Calculated properties

CaIn5Ga (P4/mmm) by DFT-r2SCAN (remark: metallic, and in good metals electrons carry most of the heat) → bulk modulus divided by modulus of rigidity 3.68, longitudinal wave velocity 3.06 km/s, transverse elastic wave velocity vt 1.37 km/s, mean sound velocity vm 1.54 km/s, Debye temperature θD 155 K, κL,min 0.37 W/m-K
Ti4RuRh3 (P4/mmm) by DFT-r2SCAN (remark: metallic, and in good metals electrons carry most of the heat) → bulk modulus divided by modulus of rigidity 4.68, longitudinal wave velocity 5.65 km/s, transverse elastic wave velocity vt 2.30 km/s, mean sound velocity vm 2.61 km/s, Debye temperature θD 317 K, κL,min 0.95 W/m-K
CaSn(CO3)2 (R-3) by DFT-r2SCAN → bulk modulus divided by modulus of rigidity 3.10, longitudinal wave velocity 5.59 km/s, transverse elastic wave velocity vt 2.66 km/s, mean sound velocity vm 2.99 km/s, Debye temperature θD 377 K, κL,min 1.1 W/m-K
MgAg4Au (C2/m) by DFT-r2SCAN (remark: metallic, and in good metals electrons carry most of the heat) → bulk modulus divided by modulus of rigidity 3.25, longitudinal wave velocity 3.70 km/s, transverse elastic wave velocity vt 1.73 km/s, mean sound velocity vm 1.94 km/s, Debye temperature θD 223 K, κL,min 0.59 W/m-K
TiTaCo2 (P4/mmm) by DFT-r2SCAN (remark: metallic, and in good metals electrons carry most of the heat) → bulk modulus divided by modulus of rigidity 2.23, longitudinal wave velocity 5.39 km/s, transverse elastic wave velocity vt 2.85 km/s, mean sound velocity vm 3.19 km/s, Debye temperature θD 395 K, κL,min 1.1 W/m-K
Ag2ScAsSe4 (Imma) by DFT-r2SCAN → bulk modulus divided by modulus of rigidity 2.71, longitudinal wave velocity 4.12 km/s, transverse elastic wave velocity vt 2.05 km/s, mean sound velocity vm 2.30 km/s, Debye temperature θD 245 K, κL,min 0.59 W/m-K
Mg2Pd2Au3 (C2/m) by DFT-r2SCAN (remark: metallic, and in good metals electrons carry most of the heat) → bulk modulus divided by modulus of rigidity 3.37, longitudinal wave velocity 3.81 km/s, transverse elastic wave velocity vt 1.76 km/s, mean sound velocity vm 1.98 km/s, Debye temperature θD 231 K, κL,min 0.63 W/m-K
LaWGe3 (P63/mmc) by DFT-r2SCAN (remark: metallic, and in good metals electrons carry most of the heat) → bulk modulus divided by modulus of rigidity 1.57, longitudinal wave velocity 4.98 km/s, transverse elastic wave velocity vt 2.92 km/s, mean sound velocity vm 3.24 km/s, Debye temperature θD 357 K, κL,min 0.82 W/m-K
Ti2AlGe3 (Amm2) by DFT-r2SCAN (remark: metallic, and in good metals electrons carry most of the heat) → bulk modulus divided by modulus of rigidity 1.36, longitudinal wave velocity 6.31 km/s, transverse elastic wave velocity vt 3.85 km/s, mean sound velocity vm 4.25 km/s, Debye temperature θD 504 K, κL,min 1.2 W/m-K
Li4TaO4 (I4/m) by DFT-r2SCAN (remark: metallic, and in good metals electrons carry most of the heat) → bulk modulus divided by modulus of rigidity 1.90, longitudinal wave velocity 5.43 km/s, transverse elastic wave velocity vt 3.02 km/s, mean sound velocity vm 3.36 km/s, Debye temperature θD 456 K, κL,min 1.3 W/m-K
Mg2Rh3In (Cmmm) by DFT-r2SCAN (remark: metallic, and in good metals electrons carry most of the heat) → bulk modulus divided by modulus of rigidity 1.90, longitudinal wave velocity 5.35 km/s, transverse elastic wave velocity vt 2.98 km/s, mean sound velocity vm 3.31 km/s, Debye temperature θD 397 K, κL,min 1.0 W/m-K
ZnGa4Al7 (P-3m1) by DFT-r2SCAN (remark: metallic, and in good metals electrons carry most of the heat) → bulk modulus divided by modulus of rigidity 4.18, longitudinal wave velocity 4.80 km/s, transverse elastic wave velocity vt 2.05 km/s, mean sound velocity vm 2.31 km/s, Debye temperature θD 272 K, κL,min 0.77 W/m-K
In3SbSe2 (I4/mmm) by r2SCAN+rVV10 (remark: metallic, and in good metals electrons carry most of the heat) → bulk modulus divided by modulus of rigidity 2.07, longitudinal wave velocity 3.83 km/s, transverse elastic wave velocity vt 2.07 km/s, mean sound velocity vm 2.31 km/s, Debye temperature θD 234 K, κL,min 0.51 W/m-K
BaCa8Mg4 (I4/mmm) by DFT-r2SCAN → bulk modulus divided by modulus of rigidity 2.38, longitudinal wave velocity 4.12 km/s, transverse elastic wave velocity vt 2.14 km/s, mean sound velocity vm 2.39 km/s, Debye temperature θD 212 K, κL,min 0.41 W/m-K
NbCrB (Pnma) by DFT-r2SCAN (remark: metallic, and in good metals electrons carry most of the heat) → bulk modulus divided by modulus of rigidity 1.52, longitudinal wave velocity 8.25 km/s, transverse elastic wave velocity vt 4.88 km/s, mean sound velocity vm 5.41 km/s, Debye temperature θD 714 K, κL,min 2.0 W/m-K
HfRh5Zn2 (I4/mmm) by DFT-r2SCAN (remark: metallic, and in good metals electrons carry most of the heat) → bulk modulus divided by modulus of rigidity 2.20, longitudinal wave velocity 5.35 km/s, transverse elastic wave velocity vt 2.85 km/s, mean sound velocity vm 3.18 km/s, Debye temperature θD 391 K, κL,min 1.0 W/m-K
Sc3RuPt2Ge3 (Amm2) by DFT-r2SCAN (remark: metallic, and in good metals electrons carry most of the heat) → bulk modulus divided by modulus of rigidity 2.08, longitudinal wave velocity 5.27 km/s, transverse elastic wave velocity vt 2.85 km/s, mean sound velocity vm 3.18 km/s, Debye temperature θD 371 K, κL,min 0.93 W/m-K
C22H28Cd3N2O14P2 (P-1) by r2SCAN+rVV10 → bulk modulus divided by modulus of rigidity 2.25, longitudinal wave velocity 4.47 km/s, transverse elastic wave velocity vt 2.36 km/s, mean sound velocity vm 2.64 km/s, Debye temperature θD 379 K, κL,min 1.2 W/m-K
BaSrIr2N2 (P-4m2) by DFT-r2SCAN (remark: metallic, and in good metals electrons carry most of the heat) → bulk modulus divided by modulus of rigidity 2.19, longitudinal wave velocity 4.56 km/s, transverse elastic wave velocity vt 2.43 km/s, mean sound velocity vm 2.71 km/s, Debye temperature θD 299 K, κL,min 0.72 W/m-K
Ca2Ag12Al5 (R-3m) by DFT-r2SCAN (remark: metallic, and in good metals electrons carry most of the heat) → bulk modulus divided by modulus of rigidity 2.54, longitudinal wave velocity 4.33 km/s, transverse elastic wave velocity vt 2.20 km/s, mean sound velocity vm 2.46 km/s, Debye temperature θD 276 K, κL,min 0.69 W/m-K
CuRhSe2 (R-3m) by DFT-r2SCAN → bulk modulus divided by modulus of rigidity 4.06, longitudinal wave velocity 4.32 km/s, transverse elastic wave velocity vt 1.86 km/s, mean sound velocity vm 2.10 km/s, Debye temperature θD 226 K, κL,min 0.59 W/m-K
KY(CO3)2 (C2/c) by DFT-r2SCAN → bulk modulus divided by modulus of rigidity 2.31, longitudinal wave velocity 5.54 km/s, transverse elastic wave velocity vt 2.90 km/s, mean sound velocity vm 3.25 km/s, Debye temperature θD 411 K, κL,min 1.1 W/m-K
Zn2Ga2Sn (I4/mmm) by DFT-r2SCAN (remark: metallic, and in good metals electrons carry most of the heat) → bulk modulus divided by modulus of rigidity 3.52, longitudinal wave velocity 3.58 km/s, transverse elastic wave velocity vt 1.63 km/s, mean sound velocity vm 1.83 km/s, Debye temperature θD 206 K, κL,min 0.54 W/m-K
Au3InSb2 (I4/mmm) by DFT-r2SCAN (remark: metallic, and in good metals electrons carry most of the heat) → bulk modulus divided by modulus of rigidity 4.93, longitudinal wave velocity 2.98 km/s, transverse elastic wave velocity vt 1.19 km/s, mean sound velocity vm 1.35 km/s, Debye temperature θD 141 K, κL,min 0.37 W/m-K
Tm6FeSb2 (P-62m) by r2SCAN+rVV10 (remark: metallic, and in good metals electrons carry most of the heat) → bulk modulus divided by modulus of rigidity 1.65, longitudinal wave velocity 3.60 km/s, transverse elastic wave velocity vt 2.09 km/s, mean sound velocity vm 2.32 km/s, Debye temperature θD 235 K, κL,min 0.50 W/m-K
CuPt3O8 (R-3m) by r2SCAN+rVV10 (remark: metallic, and in good metals electrons carry most of the heat) → bulk modulus divided by modulus of rigidity 1.89, longitudinal wave velocity 3.95 km/s, transverse elastic wave velocity vt 2.20 km/s, mean sound velocity vm 2.45 km/s, Debye temperature θD 323 K, κL,min 0.91 W/m-K
Zr2Ni2Rh4B (I4/mmm) by DFT-r2SCAN (remark: metallic, and in good metals electrons carry most of the heat) → bulk modulus divided by modulus of rigidity 2.52, longitudinal wave velocity 5.89 km/s, transverse elastic wave velocity vt 3.00 km/s, mean sound velocity vm 3.36 km/s, Debye temperature θD 419 K, κL,min 1.2 W/m-K
InAlSb2 (I-42d) by r2SCAN+rVV10 → bulk modulus divided by modulus of rigidity 1.91, longitudinal wave velocity 4.18 km/s, transverse elastic wave velocity vt 2.32 km/s, mean sound velocity vm 2.58 km/s, Debye temperature θD 243 K, κL,min 0.49 W/m-K
Sr2AuGa3Al4 (P-4m2) by DFT-r2SCAN (remark: metallic, and in good metals electrons carry most of the heat) → bulk modulus divided by modulus of rigidity 1.84, longitudinal wave velocity 4.55 km/s, transverse elastic wave velocity vt 2.55 km/s, mean sound velocity vm 2.84 km/s, Debye temperature θD 306 K, κL,min 0.70 W/m-K
YMgGa4 (P-6m2) by DFT-r2SCAN (remark: metallic, and in good metals electrons carry most of the heat) → bulk modulus divided by modulus of rigidity 2.25, longitudinal wave velocity 4.37 km/s, transverse elastic wave velocity vt 2.31 km/s, mean sound velocity vm 2.58 km/s, Debye temperature θD 288 K, κL,min 0.70 W/m-K
TeSe3O (P1) by r2SCAN+rVV10 → bulk modulus divided by modulus of rigidity 2.29, longitudinal wave velocity 1.98 km/s, transverse elastic wave velocity vt 1.04 km/s, mean sound velocity vm 1.17 km/s, Debye temperature θD 115 K, κL,min 0.25 W/m-K
Y4SiSe3 (I4/mmm) by DFT-r2SCAN (remark: metallic, and in good metals electrons carry most of the heat) → bulk modulus divided by modulus of rigidity 1.55, longitudinal wave velocity 5.26 km/s, transverse elastic wave velocity vt 3.09 km/s, mean sound velocity vm 3.43 km/s, Debye temperature θD 353 K, κL,min 0.76 W/m-K